First-principles data

aluminum germanide (Al4Ge3) (space group P-4m2) | r2SCAN meta-GGA | density 4.04 g cm⁻³ | energy above the lowest-energy combination of other phases 14 meV per atom | cohesive energy 3.70 eV/atom | electronic DOS g(E_F) 0.21 per eV per atom
Sc3GaO (space group Pm-3m) | DFT (PBEsol) | density 4.60 g cm⁻³ | energy above the lowest-energy combination of other phases -66 meV per atom | electronic DOS g(E_F) 0.57 per eV per atom
Cd(VO)2(PO4)2 (space group Fdd2) | r²SCAN+U | density 4.41 g cm⁻³ | energy above the lowest-energy combination of other phases -12 meV per atom
intermetallic La2Pt4ZnGa3 (space group P-4m2) | r2SCAN meta-GGA (remark: elastically unstable) | density 11.4 g cm⁻³
cadmium telluride (CdTe) | r²SCAN+rVV10 | density 5.72 g cm⁻³ | energy above the lowest-energy combination of other phases -292 meV per atom | cohesive energy 2.42 eV/atom [experiment: density = 5.87 g/cm³ (cubic, 300 K), cohesive energy = 99 kcal/mol (ZnS type, atomization enthalpy at 298 K, thermochemical cycle)]
intermetallic Na2Mg3Pb2 (space group Ibam) | r2SCAN meta-GGA | density 4.90 g cm⁻³ | energy above the lowest-energy combination of other phases -9 meV per atom | cohesive energy 2.07 eV/atom | electronic DOS g(E_F) 0.01 per eV per atom
intermetallic Fe3Co (space group P2/m) | r2SCAN meta-GGA | density 8.20 g cm⁻³
Ag2SnSe2S (space group Cmc21) | r²SCAN+rVV10 | density 5.58 g cm⁻³ | energy above the lowest-energy combination of other phases 39 meV per atom | cohesive energy 3.31 eV/atom